Computed values

BaAsSe3 (P21/c), at 600 K by r²SCAN+rVV10 → median free path (heat carriers) 13 nm, median speed (heat carriers) 1.5 km/s, median lifetime (heat carriers) 7.0 ps
RbEuI3 (Cmcm), at 300 K by r²SCAN+rVV10 → median free path (heat carriers) 3.4 nm, median speed (heat carriers) 1.1 km/s, median lifetime (heat carriers) 3.8 ps
orthorhombic ZnNiPtO4 (Imma), at 600 K by r²SCAN+U → median free path (heat carriers) 97 nm, median speed (heat carriers) 2.9 km/s, median lifetime (heat carriers) 28 ps
ZnBeSe2 (Pmn21), at 600 K by r²SCAN → median free path (heat carriers) 67 nm, median speed (heat carriers) 2.5 km/s, median lifetime (heat carriers) 24 ps
orthorhombic silicon diarsenide (Pbam), at 600 K by r²SCAN+rVV10 → median free path (heat carriers) 39 nm, median speed (heat carriers) 2.1 km/s, median lifetime (heat carriers) 16 ps
tetragonal ordered Ga0.5Al0.5Sb (I-42d), at 300 K by r²SCAN+rVV10 → median free path (heat carriers) 1300 nm, median speed (heat carriers) 2.4 km/s, median lifetime (heat carriers) 490 ps
tetragonal germania (I-42d), at 600 K by r²SCAN → median free path (heat carriers) 7.5 nm, median speed (heat carriers) 2.9 km/s, median lifetime (heat carriers) 2.7 ps
cubic YMn3Al4O12 (Im-3), at 600 K by r²SCAN+U → median free path (heat carriers) 21 nm, median speed (heat carriers) 4.5 km/s, median lifetime (heat carriers) 4.8 ps